With r2SCAN with HSE06 band edges, we obtain for nitrogen on the oxygen site in Mo<sub>4</sub>BiCs<sub>5</sub>O<sub>16</sub> (space group C2/c, No. 15) (site 8f at 0.19 0.37 0.26) an unpaired electron number in the q = +2 state of 1, an unpaired electron number in the q = +1 state of 0.00, an unpaired electron number in the q = 0 state of 1 and an unpaired electron number in the q = -1 state of 0.00.